First-principles data

Q: What does r2SCAN give for Cs2AgVS4 (Fddd, no. 70)?
A: The unit cell volume (64 atoms) is 2025 Å³.

Q: What does HSE06 give for Sr16ZrSn15O48 (I4/m)?
A: The volume of the unit cell is 2115 Å³ and the number of formula units Z is 2.

Q: What does PET-OMat-S (machine-learned potential) give for Ca4NiAg3 (Pmm2, no. 25)?
A: The conventional cell volume is 207.0 Å³, the number of formula units Z is 1 and the volume per atom is 25.88 Å³.

Task: estimate the r2SCAN+rVV10 result for Hf2S3 (C2/m, no. 12).
Answer: volume of the unit cell 390.0 Å³, number of formula units Z 4 and volume per atom 19.50 Å³

Task: estimate the HSE06 result for RuAu3 (Pm-3m).
Answer: volume of the unit cell 65.82 Å³ and number of formula units Z 1

Task: estimate the r2SCAN result for manganese metagermanate (MnGeO3) (R3c, no. 161) (remark: not the ground state).
Answer: unit cell volume (hexagonal axes, Z = 6) 297.2 Å³

Task: estimate the PBEsol result for C15 Laves phase BaRh2.
Answer: cell volume 467.5 Å³, number of atoms in the cell 24 and volume per atom 19.48 Å³

Q: What does PBEsol give for Pb4Se3Te (Cmmm, no. 65)?
A: The unit cell volume is 474.4 Å³ and the number of formula units Z is 2.